First-principles data

Q: What does r2SCAN meta-GGA give for La2W2N5H (space group Amm2)?
A: The energy above hull is 0.0 meV/atom, the cohesive energy is 6.13 eV/atom, the states at Fermi level is 0.25 per eV per atom, the unenhanced Sommerfeld coefficient is 5.8 mJ/(mol K²), the density is 9.53 g/cm³ and the formation energy with spin-orbit coupling is -1.114 eV/atom.

Q: What does r2SCAN with the coupling to phonons give for D023 ZrAl3 (space group I4/mmm)?
A: The Sommerfeld coefficient γ in r2SCAN, with any correction for spin-orbit coupling is 2.65 mJ/(mol K²).
Experimentally, it has a Sommerfeld coefficient of 2.7 mJ/(mol K²) (tetragonal).

Task: estimate the r2SCAN meta-GGA result for Sc5Pd4Si6 (space group Immm).
Answer: specific heat at 300 K 0.419 J/(g K) and electrons part of heat capacity 3 J/(mol K)

Task: estimate the r2SCAN meta-GGA result for CaNbO3 (space group Pnma).
Answer: vibrational entropy (50 K) 4.0 J/(mol K), vibrational entropy (100 K) 21.0 J/(mol K), vibrational entropy (200 K) 63.5 J/(mol K), vibrational entropy (298 K) 100.0 J/(mol K), vibrational entropy (600 K) 177.0 J/(mol K) and vibrational entropy (1000 K) 238.0 J/(mol K)